First-principles data

Ba2Pt (space group P-3m1)
functional: r²SCAN+rVV10
L* (CIELAB colour): 67
CIE 1976 a* coordinate: 1
b*: 19
C* (CIELAB color): 20

Pt2ScGe (space group Cmcm)
functional: r²SCAN
EFG tensor eigenvalue V_zz for Sc: 2.34 ×10²¹ V/m²
asymmetry parameter of the electric field gradient at Sc: 0.15
size of the Sc NMR quadrupolar coupling C_Q: 12.4 MHz
highest nuclear quadrupole resonance frequency of scandium: 2.66 MHz
EFG tensor eigenvalue V_zz for Ge: -4.86 ×10²¹ V/m²
asymmetry parameter of the electric field gradient at Ge: 0.93

Pb5Mg2S7 (space group C2/m), neutral native sulfur interstitial, 42-atom supercell, elemental reference states
functional: LDA
remark: doubtful: it includes the strain energy of another functional's geometry
defect formation enthalpy ΔH_f: 0.91 eV

RhMnTiGe (space group F-43m)
functional: r²SCAN
nearest-neighbour bond length d(Mn–Ge): 2.57 Å
nearest-neighbour bond length d(Ti–Mn): 2.57 Å
nearest-neighbour bond length d(Ti–Rh): 2.57 Å

Ga4SnSb2Se (space group I-42m), electrons
functional: r²SCAN + spin-orbit coupling
remark: The undoped crystal's own electrons and holes change the coefficient by 10 μV/K or more up to 10¹⁸ per cm³ at 600 K and up to 10¹⁹ at 900 K, and the second set's often at heavier doping and lower temperature too. Those values hang on the gap, and on giving electrons and holes the same relaxation time. r2SCAN usually makes a gap too narrow. HSE06 gives these bands a gap of 0.59 eV
S at carrier concentration 1e+18 cm⁻³ and T = 600 K: -274 μV/K
S at carrier concentration 1e+19 cm⁻³ and T = 600 K: -204 μV/K
S at carrier concentration 1e+20 cm⁻³ and T = 600 K: -94 μV/K

Mo8WNb2 (space group C2/m)
functional: r²SCAN
elastic stiffness constant C46: -0.1 GPa

ilmenite-type ZnTiO3 (space group R-3), (10-17) surface
functional: r²SCAN+rVV10
surface energy γ: 1.07 J m⁻²

thortveitite-type manganese pyrophosphate
functional: r²SCAN+U
computed band-gap energy: 4.29 eV

CaB4O6F2 (space group P-1), at 300 K
functional: r²SCAN
phonon frequency at which cumulative κ_lat reaches 90% of the total: 597 1/cm

PdCoF6 (space group R-3)
functional: r²SCAN+U
net magnetic moment μ: 0.38 Bohr magnetons per atom

Pd3Rb2Se4 (space group Fddd), hydrogen in an interstitial position
functional: r²SCAN+rVV10 with HSE06 band edges
ZPL for capture of a valence-band hole (initial charge state 0): 0.90 eV
E_rel (h⁺ capture at q = 0): 0.06 eV
peak emission energy E_em for hole capture at charge 0 (if radiative): 0.84 eV
PL band width W(300 K) for hole capture by the 0 state: 0.13 eV

Ag2MnPbSe4 (space group I-42m)
functional: r²SCAN
calculated density: 5.954 g/cm³
mean nearest-neighbor separation: 2.550 Å
lattice constant a: 6.005 Å
c: 12.28 Å
avg. NN distance at the Se site (4 neighbors): 2.624 Å